Computed values

rVV10 predicts that Sn2HfS2Se4 [P3m1, #156] has a computed bandgap of 0.46 eV.
DFT-PBEsol predicts that Al3In4As4P3 [R3m, #160] has an E_form of -0.29 eV per atom.
HISS predicts that ZnSnGe2O6(001) surface [C2/c, #15] (10.6 Å slab) has an E_vac − E_CBM of 2.99 eV.
r2SCAN+rVV10 predicts that the (110) surface of Hg3Se2S [Cc] (ending in Se over Hg, Se and Hg and, on the other side, ending in Hg over Se, Hg and S) has a mean specific surface energy of 0.41 J/m² and a tensile surface stress averaged over both faces and all in-plane directions of 0.1 N/m.
DFT-r2SCAN gives RhAlNa2O4 [C2/m, #12] an average volume per atom of 10.1 A^3/atom.
r2SCAN+rVV10 with HSE06 band edges gives a Cr2AlC(10-10)/AlAs(110) stack (remark: this method failed a lab check: a barrier's change between two metals on one substrate) an electron injection barrier of 0.55 eV and a hole injection barrier of 1.43 eV.
r2SCAN+rVV10 gives In3BrCl5 [Cmmm, #65] a mean energy of the filled chlorine 3p states measured from the valence band edge of -2.90 eV.
DFT-r2SCAN gives Sn5InCa2 [Pbam, #55] a mean atoms-in-molecules (AIM) charge on Ca of 1.33 e, a mean atoms-in-molecules (AIM) charge on In of -0.20 e and a mean atoms-in-molecules (AIM) charge on Sn of -0.49 e.
r2SCAN+U gives VCu4O4 [P21/m, #11] a theoretical density of 6.15 g/cm3 and an energy relative to competing phases of 42 meV per atom.
DFT-r2SCAN predicts that Au2CaGe [Pnma, #62] has a N_3d(EF) of Ca in states/(eV·Ca atom) of 0.37, a N_5d(EF) of Au in states/(eV·Au atom) of 0.12, a N_4s(EF) of Ge in states/(eV·Ge atom) of 0.030 and a N_4p(EF) of Ge in states/(eV·Ge atom) of 0.74.
DFT-r2SCAN gives Al3Ga2O8 [C2/m, #12] a theoretical density of 4.57 g/cm3, an energy relative to competing phases of 94 meV per atom, an atomisation energy per atom of 5.63 eV per atom and a DOS at EF of 0.25 per eV per atom.
DFT-r2SCAN predicts that Ni3Pd2AuSe8 [R3m] has a saturation magnetization of 0.054 T and a spin polarisation P(EF) of 36 %.
r2SCAN+rVV10 predicts that P3121 GeO2(10-10) on Cmcm Ta3N5(110) has an ideal work of separation of 2.18 J/m², a minimum interfacial distance of 1.82 Å and an interface dipole barrier of 0.820 eV.
DFT-r2SCAN predicts that AgSr2Si3 [Fmmm, #69] has a L* value of 69, a colour parameter a* of -2, a yellowness (b*) of -6 and a C*ab of 7.
a second structure type predicts that NaSrP [P4/nmm] (type: half-Heusler) has a volume change on transformation to the half-Heusler structure of 13.1 % and a computed Eg^KS(half-Heusler) − Eg^KS(initial phase) of 0.46 eV.
r2SCAN+SOC predicts that electrons as charge carriers in AuRbBr3 [C2/m, #12] (remark: The undoped crystal's own electrons and holes change the coefficient by 10 μV/K or more up to 10¹⁹ per cm³ at 600 K and up to 10¹⁹ at 900 K, and the second set's often at heavier doping and lower temperature too. Those values hang on the gap, and on giving electrons and holes the same relaxation time. r2SCAN usually makes a gap too narrow. HSE06 gives these bands a gap of 0.76 eV) has a maximum PF/τ at 300 K of 11 ×10¹⁰ W/(m K² s), a maximum PF/τ at 600 K of 19 ×10¹⁰ W/(m K² s) and a maximum PF/τ at 900 K of 26 ×10¹⁰ W/(m K² s).
DFT-r2SCAN gives Co3MgSi7 [R-3c, #167] a bare conduction-electron plasma energy Ep of 2.94 eV, a lowest of the three principal unscreened plasma energies of 2.64 eV, a lowest plasmon excitation energy of 20.37 eV, a solar absorptance of an opaque sample of 49 %, a luminous transmittance of a 10 nm thick film of 17 % and a spectral width of the hyperbolic regime of 0.00 eV.
DFT-r2SCAN gives Sc3HfAs4 [Cmmm] a maximum ρλ over the transport axes of 22.7 ×10⁻¹⁶ Ω m².
DFT-r2SCAN predicts that GaOF [Fddd, #70] has a me* of 0.30 m_e.
DFT-r2SCAN gives ZnPtSi [Pnma, #62] a mean atoms-in-molecules (AIM) basin volume for Pt of 22.6 Å³, a mean atoms-in-molecules (AIM) basin volume for Zn of 12.6 Å³ and a mean atoms-in-molecules (AIM) basin volume for Si of 12.1 Å³.
DFT-r2SCAN gives SeS [C2] a powder SHG coefficient of 26.8 pm/V, a maximum second-order NLO coefficient d for co-polarized fundamental and SH waves of 48.3 pm/V and a Miller coefficient of 0.171 pm/V.
r2SCAN+rVV10 gives Lu4C3 [I-43d, #220] an average volume per atom of 15.4 A^3/atom.
r2SCAN+rVV10 predicts that Ge2Sb2Te5(0001) with a RuO2(110) overlayer (remark: this method failed a lab check: work of separation) has an ideal work of separation of 0.492 J/m².
DFT-PBEsol gives the (001) surface of ZrTaCo2 [P21/m] (no spin) a work function Φ of 4.06 eV.
DFT-r2SCAN gives AuAg4Pd [C2/m, #12] an interband contribution to ε2 at 3 eV of 6.5 and an interband contribution to ε2 at 5 eV of 4.2.
SevenNet-l3i5 (machine-learned potential) gives InCd3 [Pm-3m, #221] an average volume per atom of 24.2 A^3/atom.
r2SCAN+rVV10 gives the (101) surface of RuB4 [Pnnm] a surface formation energy of 1.26 J/m².
r2SCAN+rVV10 and r2SCAN predicts that Ta3SBr7 [Cm] (remark: signs depend on the cell's orientation) has an e11 of -0.09 C m⁻², an e12 of 0.10 C m⁻², an e13 of -0.01 C m⁻², an e15 of -0.03 C m⁻², an e24 of -0.05 C m⁻² and an e26 of 0.10 C m⁻².
DFT-r2SCAN gives Ba2Cu7As6O24 [P-1, #2] (at 300 kelvin) a cubic-to-harmonic force ratio in percent at classical thermal displacements of 16, a percentage contribution of four-phonon processes to the scattering of heat-carrying phonons of 16 and a coherence contribution to lattice thermal conductivity in percent of 24.
DFT-r2SCAN predicts that the (001) surface of LaSi3N5 [P212121] (ending in N over LaSiN) has a vertical relaxation of surface nitrogen (negative towards the centre of the slab) of -0.03 Å.
r2SCAN+U gives VSi2O6 [C2/c, #15] a μ_V of 0.79 Bohr magnetons.
DFT-r2SCAN gives the YSe–GaN(000-1) interface an interfacial energy of 0.57 J/m².